Calculated properties

1. hexagonal Rh$_6$BaGe$_4$ in P$\bar{6}$m2, #187: r2SCAN meta-GGA absorption of a small sphere in water (400 to 700 nm) 15 μm²/μm³, absorption of a small sphere in water (700 to 1350 nm) 4.3 μm²/μm³
2. Tb2FeSi2 in C2/m: r2SCAN meta-GGA absorption of a small sphere in water (400 to 700 nm) 15 μm²/μm³, absorption of a small sphere in water (700 to 1350 nm) 5.1 μm²/μm³
3. monoclinic AgCu$_7$ in C2/m, #12: r2SCAN meta-GGA absorption of a small sphere in water (400 to 700 nm) 29 μm²/μm³, absorption of a small sphere in water (700 to 1350 nm) 1.1 μm²/μm³
4. cubic Hg$_4$Rb$_3$F$_{12}$ in Im$\bar{3}$, #204: r2SCAN meta-GGA absorption of a small sphere in water (400 to 700 nm) 0.83 μm²/μm³, absorption of a small sphere in water (700 to 1350 nm) 5.3 μm²/μm³
5. tetragonal Pd$_9$SrGe$_2$ in I4$_1$/amd, #141: r2SCAN meta-GGA absorption of a small sphere in water (400 to 700 nm) 16 μm²/μm³, absorption of a small sphere in water (700 to 1350 nm) 5.1 μm²/μm³
6. tetragonal USbAs in P4/nmm, #129: r2SCAN meta-GGA absorption of a small sphere in water (400 to 700 nm) 15 μm²/μm³, absorption of a small sphere in water (700 to 1350 nm) 4.7 μm²/μm³
7. EuIr2Ge2 in I4/mmm: r2SCAN meta-GGA absorption of a small sphere in water (400 to 700 nm) 16 μm²/μm³, absorption of a small sphere in water (700 to 1350 nm) 6.1 μm²/μm³
8. orthorhombic RuV$_{12}$Ge$_3$ in Pmmm, #47: r2SCAN meta-GGA absorption of a small sphere in water (400 to 700 nm) 11 μm²/μm³, absorption of a small sphere in water (700 to 1350 nm) 3.0 μm²/μm³
9. orthorhombic AlTaGe in F222, #22: r2SCAN meta-GGA absorption of a small sphere in water (400 to 700 nm) 12 μm²/μm³, absorption of a small sphere in water (700 to 1350 nm) 5.4 μm²/μm³
10. rhombohedral Al$_2$Zn$_4$MgBa in R$\bar{3}$m, #166: r2SCAN meta-GGA absorption of a small sphere in water (400 to 700 nm) 9.2 μm²/μm³, absorption of a small sphere in water (700 to 1350 nm) 4.0 μm²/μm³
11. La2MgPt3Sn4 in P-4m2: r2SCAN meta-GGA absorption of a small sphere in water (400 to 700 nm) 17 μm²/μm³, absorption of a small sphere in water (700 to 1350 nm) 8.3 μm²/μm³
12. tetragonal Cu$_2$Pd$_6$Si in P4$_2$/mnm, #136: r2SCAN meta-GGA absorption of a small sphere in water (400 to 700 nm) 19 μm²/μm³, absorption of a small sphere in water (700 to 1350 nm) 4.5 μm²/μm³
13. tetragonal AuCuZr in I4mm, #107: r2SCAN meta-GGA absorption of a small sphere in water (400 to 700 nm) 14 μm²/μm³, absorption of a small sphere in water (700 to 1350 nm) 4.4 μm²/μm³
14. SrMg2Cu4 in I4/mcm: r2SCAN meta-GGA absorption of a small sphere in water (400 to 700 nm) 26 μm²/μm³, absorption of a small sphere in water (700 to 1350 nm) 3.7 μm²/μm³
15. monoclinic Cu$_2$Eu$_2$CaO$_6$ in C2/c, #15: r2SCAN+U absorption of a small sphere in water (400 to 700 nm) 2.6 μm²/μm³, absorption of a small sphere in water (700 to 1350 nm) 5.0 μm²/μm³
16. monoclinic Ga$_4$Zn$_5$Ag$_2$ in C2/m, #12: r2SCAN meta-GGA absorption of a small sphere in water (400 to 700 nm) 6.2 μm²/μm³, absorption of a small sphere in water (700 to 1350 nm) 1.7 μm²/μm³
17. tetragonal Sn$_3$Rh$_4$MgY$_2$ in P$\bar{4}$m2, #115: r2SCAN meta-GGA absorption of a small sphere in water (400 to 700 nm) 21 μm²/μm³, absorption of a small sphere in water (700 to 1350 nm) 6.6 μm²/μm³
18. tetragonal AuPtFe$_2$ in P4/mmm, #123: r2SCAN meta-GGA absorption of a small sphere in water (400 to 700 nm) 17 μm²/μm³, absorption of a small sphere in water (700 to 1350 nm) 4.9 μm²/μm³
19. orthorhombic Ga$_3$Ni in Pnma, #62: r2SCAN meta-GGA absorption of a small sphere in water (400 to 700 nm) 11 μm²/μm³, absorption of a small sphere in water (700 to 1350 nm) 3.7 μm²/μm³
20. tetragonal Zr$_2$HfScN in P4/mmm, #123: r2SCAN meta-GGA absorption of a small sphere in water (400 to 700 nm) 15 μm²/μm³, absorption of a small sphere in water (700 to 1350 nm) 7.1 μm²/μm³
21. rhombohedral InPt$_8$Y$_3$ in R3m, #160: r2SCAN meta-GGA absorption of a small sphere in water (400 to 700 nm) 12 μm²/μm³, absorption of a small sphere in water (700 to 1350 nm) 5.1 μm²/μm³
22. monoclinic In$_2$Pd$_8$Zr in C2/m, #12: r2SCAN meta-GGA absorption of a small sphere in water (400 to 700 nm) 14 μm²/μm³, absorption of a small sphere in water (700 to 1350 nm) 5.3 μm²/μm³
23. hexagonal Zr$_2$PTe in P6$_3$/mmc, #194: r2SCAN meta-GGA absorption of a small sphere in water (400 to 700 nm) 18 μm²/μm³, absorption of a small sphere in water (700 to 1350 nm) 7.3 μm²/μm³
24. hexagonal Cd$_2$Pd$_3$Na$_3$ in P$\bar{6}$2m, #189: r2SCAN meta-GGA absorption of a small sphere in water (400 to 700 nm) 28 μm²/μm³, absorption of a small sphere in water (700 to 1350 nm) 6.9 μm²/μm³